Calculated properties

DFT (r2SCAN) gives Zr₄YO₉ in No. 1 (at 5 GPa) a distance from O to its farthest first-shell neighbor of 2.697 angstrom and a relative volume change of -2.376 %.
HSE06+D3 gives C₆H₈N₂O₂ in No. 14 ((010) biaxial strain, ε = -2%) a distance from O to its farthest first-shell neighbor of 1.286 angstrom and a strain along the (010) plane normal of 0.897 %.